[HSE06] CaMgOsH6 in F-43m, no. 216: calculated minimum direct band gap = 4.27 eV
[HSE06+D3] Ni(NH3)2Cl2 in C2/m: calculated minimum direct band gap = 4.37 eV, ρ_calc = 2.39 g cm⁻³
[r2SCAN+rVV10] Ba4CdZnP4 in I222, no. 23: calculated minimum direct band gap = 1.05 eV
[HSE06] Dy3CuGeS7 in P63 (remark: 4f levels left out): calculated minimum direct band gap = 2.85 eV
[r2SCAN] CaHf2O5 in Cc, no. 9: calculated minimum direct band gap = 4.49 eV
[PBE] Rb2PdTe2 in Immm, no. 71: calculated minimum direct band gap = 1.15 eV
[HSE06] MgGaGeN3 in Cc: calculated minimum direct band gap = 3.81 eV, ρ_calc = 4.98 g cm⁻³
[HSE06+D3] WMoTe4 in P-6m2: calculated minimum direct band gap = 1.33 eV, calculated E_gap with SO coupling = 0.72 eV, ρ_calc = 9.52 g cm⁻³, energy relative to the most stable decomposition products = 2 meV/atom
[HSE06] LiScTiO4 in Cmcm, no. 63: calculated minimum direct band gap = 5.06 eV
[HSE06] Sc2O2Se in P63/mmc, no. 194: calculated minimum direct band gap = 2.81 eV
[HSE06] LuBi2O4Cl in P4/mmm, no. 123: calculated minimum direct band gap = 2.84 eV, ρ_calc = 8.74 g cm⁻³
[HSE06] Cd3MnTe4 in Pmn21: calculated minimum direct band gap = 1.92 eV, ρ_calc = 5.42 g cm⁻³
[HSE06] SrCaSnS4 in Ama2, no. 40: calculated minimum direct band gap = 3.63 eV
[HSE06] PbSnSe2 in R3m, no. 160: calculated minimum direct band gap = 0.40 eV
[HSE06] AgO in P21/c: calculated minimum direct band gap = 1.35 eV, ρ_calc = 7.35 g cm⁻³; vs experiment: density = 7.483 g/cm³ (298 K)
[HSE06] KInO2 in R-3m: calculated minimum direct band gap = 3.87 eV